Simulation summary

Task: estimate the rVV10 result for Hf3 Pt1 Se8 [P-3m1] (biaxially strained by -1.6% in the (0001) plane).
Answer: mean atomic volume 24.5 A^3/atom

Q: What does r2SCAN give for Mg1 Sc1 Zn1 [P-62m]?
A: The daylight transmittance of a 10 nm film is 32 %, the hyperbolic spectral bandwidth Δ(ħω) is 0.00 eV and the average interband ε₂ between 800 and 2500 nm is 43.